Computed values

* La2Zn3Ga [Fmmm]: r2SCAN average QTAIM atomic volume of La 23.9 Å3, average QTAIM atomic volume of Zn 22.0 Å3, average QTAIM atomic volume of Ga 25.7 Å3